First-principles data

1. Sc₂RuIn (#123): DFT-r2SCAN colour CIELAB (L*) 76, colour CIELAB (a*) 1, colour CIELAB (b*) 3, colour CIELAB (C*) 3
2. Y₂ScZrO (#123): DFT-r2SCAN formation energy -1.15 eV per atom